Calculated properties

| compound | space group | system | theory | remark | result |
|---|---|---|---|---|---|
| rock-salt indium antimonide | Fm-3m, #225 | - | DFT (LDA) | - | mean density of states in a window of roughly ±0.4 eV centred on EF 0.610 states/eV per atom |
| a-Te-Ge-Se (28 at.% Ge and 12 at.% Se, balance Te) | - | - | r2SCAN+rVV10 | a learned potential made the glass; this method failed its lab check; its conductivities tend to be low | AF thermal conductivity at 600 K 0.129 W m⁻¹ K⁻¹ |
| Ag2MgGeS4 | Pmn21 | - | DFT (r2SCAN) | - | per-axis rms displacement of Ag atoms from equilibrium at 0 K 0.055 Å; per-axis rms displacement of Mg atoms from equilibrium at 0 K 0.063 Å; per-axis rms displacement of Ge atoms from equilibrium at 0 K 0.043 Å; per-axis rms displacement of S atoms from equilibrium at 0 K 0.055 Å |
| barium cobalt niobate | P-3m1, #164 | - | DFT (r2SCAN) | - | ρ 6.48 g/cm^3; energy relative to competing phases -22 meV atom⁻¹; cohesive energy 6.22 eV/atom |
| (010) YTa6C3S6 surface | C2/m, #12 | Ta2CS2 termination above YTa2CS2 | DFT (r2SCAN) | - | work function Φ 4.26 eV |
| Ba3ZnON2 | P4/mmm, #123 | - | hybrid DFT (HSE06) | - | theoretical minimum direct band gap 1.29 eV; theoretical Eg^SOC 1.21 eV |
| LiLa4PdO8 | Cmmm, #65 | - | DFT (r2SCAN) | - | energy separation to the next valence band of the same spin 0.00 eV |
| CaBi2ZrO6 | R3, #146 | electron carriers | r2SCAN + spin-orbit coupling | - | peak τ-scaled power factor σS²/τ at 300 K 10 ×10¹⁰ W/(m K² s); peak τ-scaled power factor σS²/τ at 600 K 19 ×10¹⁰ W/(m K² s); peak τ-scaled power factor σS²/τ at 900 K 24 ×10¹⁰ W/(m K² s) |
| VNi4Zn | C2/m, #12 | - | DFT (r2SCAN) | - | shear elastic modulus 78.3 GPa; tensile modulus 209 GPa; Poisson's ratio (μ) 0.33; ρ 8.71 g/cm^3; bulk modulus 208 GPa; universal anisotropy 1.9 |
| Cm3Re2O10 | C2/m, #12 | - | DFT (r2SCAN) | - | energy above hull (E_hull) 10 meV atom⁻¹; cohesive energy 6.34 eV/atom; ρ 11.1 g/cm^3; total moment μ_tot 0.00 μB per formula unit; heat of formation with spin-orbit effects included -2.662 eV/atom |
| HfNb3C4 | Pm-3m, #221 | - | DFT (r2SCAN) | - | volume 11.5 Å3/atom |
| LaYCu2O2Se2 | P4mm, #99 | - | r2SCAN + spin-orbit coupling | - | intrinsic charge-carrier density (ni, 900 K) 2.4e+15 cm^-3 |
| Cs2Pr2PaSe6 | C2/m, #12 | - | r2SCAN+rVV10 | 4f levels left out | theoretical energy gap 0.67 eV |
| Sr2Mn2O4Te | Pnma | - | DFT (r2SCAN) | - | rate of change of the band gap with pressure -3.7 meV/GPa; theoretical band gap volume deformation potential 0.26 eV; theoretical logarithmic volume derivative of the minimum direct bandgap 0.26 eV; logarithmic derivative of the magnetic moment with respect to volume 0.19; bulk modulus 71.9 GPa |
| K3GaBi2 | Ibam, #72 | - | r2SCAN+rVV10 | - | me* (DOS) 0.089 mₑ; 300 K effective density of conduction-band states NC 6.6e+17 cm^-3; energy of the next conduction band above the lowest one 0.74 eV; hole effective mass 1.5 mₑ; hole density-of-states effective mass 3.2 mₑ; effective valence band density of states (300 K) 1.4e+20 cm^-3 |
| Mg2VO2(BO3) | Pbam, #55 | - | r2SCAN+U | - | theoretical minimum direct band gap 1.47 eV |